Computed values

Task: estimate the HSE result for Ti2Ag in I4/mmm.
Answer: unit cell volume (6 atoms) 102.6 Å³

Q: What does r²SCAN give for Cu₂AsO₄F in No. 15?
A: The unit cell volume (32 atoms) is 391.0 Å³ and the volume per atom is 12.22 Å³.

Task: estimate the SevenNet-0+D3(BJ) (machine-learned potential) result for NbTaSbO₇F in No. 38.
Answer: unit cell volume 272.0 Å³ and number of formula units Z 2

Task: estimate the r²SCAN result for Be₄Ni₅Mo in No. 123.
Answer: unit cell volume 95.00 Å³ and number of formula units Z 1

Task: estimate the r²SCAN result for Ga₃IrSc₄ in No. 123.
Answer: unit cell volume 144.9 Å³ and number of atoms in the cell 8

Task: estimate the PET-OMAD-S (machine-learned potential) result for AgAsSe₂ in No. 160.
Answer: unit cell volume (hexagonal axes, 12 atoms) 251.1 Å³

Task: estimate the DFT-LDA result for Ga₂MoVZr₂ in No. 115.
Answer: unit cell volume (6 atoms) 99.50 Å³ and volume per atom 16.58 Å³

Task: estimate the GGA-PBEsol result for LaCdIn5 in P4/mmm.
Answer: unit cell volume (Z = 1) 183.3 Å³

Task: estimate the r2SCAN+SOC result for In₃Au₂ in No. 164.
Answer: unit cell volume 115.2 Å³ and number of formula units Z 1

Q: What does AM05 give for Ag₄PtPd₄ in No. 139?
A: The unit cell volume (Z = 2) is 277.4 Å³.

Q: What does sX-LDA give for RbCsSe in No. 129?
A: The unit cell volume is 235.3 Å³ and the number of atoms in the cell is 6.

Task: estimate the DFT-LDA result for LiSr2NSe in P4/mmm.
Answer: unit cell volume (Z = 1) 102.5 Å³

Q: What does GGA-PBEsol give for NiRh₄ in No. 12?
A: The unit cell volume is 129.8 Å³, the number of atoms in the cell is 10 and the volume per atom is 12.98 Å³.

Q: What does DFT-LDA give for YZrCu2Sn2 in P-6m2?
A: The unit cell volume (Z = 1) is 115.1 Å³.

Q: What does PET-OMat-S (machine-learned potential) give for Zn₃LiCo₈Ge₄ in No. 139?
A: The unit cell volume (32 atoms) is 379.2 Å³.

Task: estimate the r²SCAN result for Ag₃Mg₉Y in No. 12.
Answer: unit cell volume (Z = 2) 551.7 Å³

Q: What does HSE give for Al₆Pt₂Mo₂Nb in No. 8 (remark: doubtful: this method may have relaxed the cell to another structure than the given one)?
A: The unit cell volume (Z = 2) is 337.2 Å³.

Q: What does r²SCAN give for RuCeN₂H in No. 123?
A: The unit cell volume is 54.55 Å³ and the number of atoms in the cell is 5.

Q: What does r²SCAN give for Ga₅In₂N₇ in No. 160?
A: The unit cell volume (hexagonal axes, Z = 3) is 526.5 Å³.

Q: What does HSE give for Ag2Se in Pn-3m?
A: The unit cell volume is 185.1 Å³ and the number of atoms in the cell is 6.

Task: estimate the HSE06+D3 result for AlIn₂AsSe₃ in No. 156.
Answer: unit cell volume 174.3 Å³ and number of formula units Z 1

Q: What does BEEF-vdW give for α-cesium chloride in No. 221?
A: The unit cell volume is 78.20 Å³ and the number of formula units Z is 1.

Task: estimate the r²SCAN result for BaZnO₂ (barium zincate) in No. 123.
Answer: unit cell volume 63.08 Å³ and number of atoms in the cell 4

Task: estimate the r²SCAN result for shandite-type Ni3Sn2S2 in R-3m.
Answer: unit cell volume (hexagonal axes, Z = 3) 342.3 Å³